Calculated properties

crystal; space group; method; result
hexagonal Sc₅Pt₃; P6₃/mcm, #193; r2SCAN meta-GGA; "unit-cell volume 310.4 Å³; number of atoms in the cell 16"
hexagonal LiGaAl; P6₃/mmc, #194; PET-OMAD-S (machine-learned potential); unit cell volume (6 atoms) 97.70 Å³
tetragonal Cu₂HgI₄; P4̄2m, #111; PET-OMat-S+D3(BJ) (machine-learned potential); "unit cell volume 223.8 Å³; number of atoms in the cell 7; volume per atom 31.97 Å³"
AlSb; -; DFT-LDA; "cell volume V 230.5 Å³; number of formula units Z 4"
LiZr3P4; Cmmm; DFT (PBEsol); unit cell volume (Z = 2) 285.8 Å³
trigonal RuCu₂; P3̄m1, #164; rSCAN; "cell volume V 37.24 Å³; number of atoms in the cell 3"
cubic Ca₄Po₃S; Pm3̄m, #221; PBEsol+SOC; "unit cell volume 249.2 Å³; number of atoms in the cell 8"
hexagonal La₃Zn₄Si₂; P6̄2m, #189; r2SCAN meta-GGA; "conventional cell volume (9 atoms) 198.9 Å³; volume per atom 22.10 Å³"
orthorhombic Ga₂AlP₃; Imm2, #44; SevenNet-0 (machine-learned potential); "unit cell volume 250.6 Å³; number of formula units Z 2; volume per atom 20.88 Å³"
MgBeGeSiAs4; I-4; HSE03; "unit cell volume 347.4 Å³; number of formula units Z 2; volume per atom 21.71 Å³"
monoclinic KTeOF₃; Pm, #6; HSEsol; "unit cell volume (Z = 1) 109.4 Å³; volume per atom 18.24 Å³"
antiperovskite Lu3AlC; Pm-3m; r2SCAN meta-GGA; cell volume V (Z = 1) 105.0 Å³